Zr2Ni7 (C2/m)
functional: r²SCAN
unit cell volume (18 atoms): 227.4 Å³

Ti15VS32 (R-3m, rhombohedral)
functional: r2SCANh
unit cell volume (hexagonal axes): 2828 Å³
number of formula units Z: 3
volume per atom: 19.64 Å³

SrInP (P4/nmm)
functional: rev-vdW-DF2
unit cell volume: 171.4 Å³
number of atoms in the cell: 6

In5As4P (Cm)
functional: r²SCAN
unit cell volume: 558.0 Å³
number of formula units Z: 2

NbZrCGe (P-6m2, hexagonal)
functional: r²SCAN
unit cell volume (8 atoms): 122.9 Å³

MgNiO2 (Pmmm, orthorhombic)
functional: r²SCAN
unit cell volume: 36.42 Å³
number of formula units Z: 1

Fr2AgInF6 (Fm-3m)
functional: r²SCAN
unit cell volume (Z = 4): 763.6 Å³

Ni2Pd2H (P4/mmm)
functional: GGA-PBEsol
unit cell volume (5 atoms): 53.10 Å³